Calculated properties

We ran r²SCAN on Cr$_{2}$FeC [Pnma] and found that its heat of formation is 0.1 eV/atom.
When VO$_{2}$ [C2/m] is calculated with r²SCAN+U, the nearest-neighbour bond length d(V–O) is 1.75 Å.
When Cs2LiScCl6 [R-3m] is calculated with r²SCAN+rVV10, the ΔE$_{hull}$ is 0.0 meV atom⁻¹, the atomisation energy per atom is 3.99 eV/atom and the density is 3.28 g cm⁻³.
We ran r²SCAN+U on Cu$_{2}$AuF$_{6}$ [C2/c] and found that its average Cu Bader charge is 1.39 e, its average Au Bader charge is 1.25 e and its average F Bader charge is -0.67 e.
We ran LDA on NaIn2Cl3 [Immm] and found that its heat of formation is -1.3 eV/atom.
We ran PBE0 on AgAuSrO$_{2}$ [C2/c] and found that its calculated minimum vertical band gap is 3.412 eV.
When cubic PbF2(111) on rhombohedral RbLaS2(0001) is calculated with r²SCAN+rVV10, the work of separation per unit area is 0.29 J m⁻², the shortest nearest-neighbor distance across the interface is 3.03 Å and the interface dipole (ID) is 0.89 eV.
We ran r²SCAN on Sr$_{2}$LaIrO$_{6}$ [P2$_{1}$/c] and found that its site-projected magnetic moment of Ir is 0.88 μ_B.
We ran r²SCAN+rVV10 on AgInTeSe [Cc] and found that its isochoric specific heat capacity (298 K) is 0.225 J/(g K).
We ran PET-OMat-S (machine-learned potential) on Nb$_{3}$V$_{5}$Ni [Imm2] and found that its heat of formation is 0.0 eV/atom.
We ran r²SCAN on Hf$_{3}$Zn$_{3}$C [Fd$\bar{3}$m] and found that its nearest-neighbour bond length d(Hf–C) is 2.27 Å and its NN Zn–Zn separation is 2.59 Å.
When a (100)-oriented surface of La$_{6}$P$_{2}$Te$_{3}$S [C2/m] (La termination above PTe, La, La and TeS) is calculated with r²SCAN+rVV10, the direction-averaged surface stress (tensile positive) is 1.1 N/m.
When Cs4AgAuAs2 [C2/m] is calculated with HSE06, the calculated direct band gap is 1.54 eV, the calculated band gap with SOC is 1.46 eV and the calculated spin-orbit-corrected direct band-gap energy is 1.50 eV.
We ran r²SCAN+rVV10 shifted to the HSE06 gap on Au$_{2}$SiS$_{3}$ [Cmc2$_{1}$] and found that its refractive index in the long-wavelength limit is 2.59, its electronic part of the relative permittivity (ε$_{el}$) is 6.70, its refractive index n (λ = 589 nm) is 2.80, its long-wavelength birefringence is 0.257, its optical birefringence at 589 nm is 0.269 and its threshold energy for direct absorption of 1 per micrometer is 2.38 eV.
When Al11S16 [P-4m2] is calculated with r²SCAN, the absorption cross section per unit volume of a small sphere in water from 400 to 700 nm is 0.84 μm²/μm³ and the absorption cross section per unit volume of a small sphere in water from 700 to 1350 nm is 4.3 μm²/μm³.
We ran r²SCAN on KH$_{2}$PO$_{4}$ [P2$_{1}$/c] and found that its m$_{h}$ at 12° to [100] is 10 m_0 and its hole effective mass along [010] is 34 m_0.
When stannite Ag2CdGeSe4 [I-42m] is calculated with r²SCAN+rVV10, the m$_{e}$* is 0.07 m_0.
We ran HSE06 + spin-orbit coupling on HgZnSe$_{2}$ [I$\bar{4}$2d] and found that its undoped electrical conductivity over relaxation time at 600 K is 0.00046 ×10¹⁸ per Ω m s and its undoped electrical conductivity over relaxation time at 900 K is 0.017 ×10¹⁸ per Ω m s.
When Mn$_{2}$IrH$_{6}$ [R$\bar{3}$m] (double counting: fixed, bands: r2scan, kelvin: 600) is calculated with r²SCAN+DMFT at 600 K with a fixed double counting, the proportion of states on the magnetic ions at the poorer edge of the DMFT band gap, defined as 0 if the gap is absent or set by a broad band is 0.00 % and the DMFT average long-lived local moment per Mn atom is 4.04 μ_B.
We ran r²SCAN+U on Cs2Zn3PuF12 [C2/m] and found that its magnetic moment is 0.2 μ_B/atom.
When FeMo$_{2}$S$_{4}$ [C2/c] is calculated with r²SCAN, the rate of change of the band gap with pressure is -10.6 meV/GPa, the calculated change in band gap per unit volumetric strain is 1.04 eV, the calculated direct-gap volume deformation potential a$_{V}$ is 1.59 eV, the logarithmic derivative of the magnetic moment with respect to volume is 0.37 and the B is 98.3 GPa.
We ran r²SCAN on Au$_{5}$Zn [P4/mmm] and found that its imaginary part of the dielectric constant due to interband transitions at 3 eV is 7.4 and its imaginary part of the dielectric constant due to interband transitions at 5 eV is 4.6.
We ran r²SCAN + spin-orbit coupling on TiPtSi [Pnma] (remark: The undoped crystal's own electrons and holes change the coefficient by 10 μV/K or more up to 10²¹ per cm³ at 300 K, up to 10²¹ at 600 K and up to 10²¹ at 900 K, and the second set's often at heavier doping and lower temperature too. Those values hang on the overlap, and on giving electrons and holes the same relaxation time. HSE06 gives these bands no gap) and found that its intrinsic S$_{aa}$(300 K) is 64 μV/K, its intrinsic S$_{aa}$(600 K) is 49 μV/K, its intrinsic S$_{aa}$(900 K) is 28 μV/K, its intrinsic b-axis thermopower at 300 K is 11 μV/K, its intrinsic b-axis thermopower at 600 K is -2 μV/K and its intrinsic b-axis thermopower at 900 K is 1 μV/K.
When Rb2Zn3PuF12 [C2/m] is calculated with r²SCAN+U, the abs(m$_{spin}$) on Pu (SOC) is 3.46 μ_B and the total spin moment (SOC included) is 3.86 μB per formula unit.
We ran r²SCAN on Ni3Pt [Pmmm] and found that its average Ni Bader charge is 0.18 e and its average Pt Bader charge is -0.55 e.
We ran r²SCAN on a (11$\bar{2}$0)-oriented surface of LiSrP [P6$_{3}$/mmc] (10.9 Å thick film) and found that its γ$_{surf}$ is 1.0 J m⁻².
We ran r²SCAN on MgZr$_{2}$Pd$_{3}$ [P$\bar{3}$m1] and found that its nearest-neighbour bond length d(Mg–Pd) is 2.78 Å and its nearest-neighbour bond length d(Zr–Pd) is 2.81 Å.
When Rb2Cu3CrF12 [C2/m] is calculated with HSE06, the largest magnitude of the magnetisation integrated over one Cr-centred atomic sphere is 2.38 μ_B, the largest magnitude of the magnetisation integrated over one Cu-centred atomic sphere is 1.08 μ_B and the largest magnitude of the magnetisation integrated over one F-centred atomic sphere is 0.14 μ_B.
When CaGa$_{2}$Sb$_{2}$ [P6$_{3}$/mmc] is calculated with HSE06, the calculated band gap with SOC is 0.00 eV.
When TiCrIn2F8 [P-1, No. 2] is calculated with r²SCAN+U+rVV10, the maximum spin moment within an atomic sphere is 2.41 μ_B.
We ran r²SCAN on Ca6HfO8 [Fm-3m] and found that its volume per atom is 14 Å³/atom.
We ran r²SCAN with HSE06 band edges on S-site Br (Br$_{S}$) in NdPS [Pnma] (4c (0.48, 0.25, 0.69)) (remark: 4f levels left out) and found that its ε(0/+) − E$_{v}$ is 0.75 eV and its E$_{c}$ − ε(0/+) is 0.02 eV.